Ga2SeS in R3m, light: 405, lifetime: 1, gap: HSE06, bands: semilocal by HSE06, with r2SCAN's spin-orbit correction -> theoretical cell absorber E_g 2.15 eV
LiBaSr2Sc2GaAs2O5 in I-4m2, light: sun, lifetime: 1, gap: HSE06, bands: semilocal by HSE06, with r2SCAN's spin-orbit correction -> theoretical cell absorber E_g 1.69 eV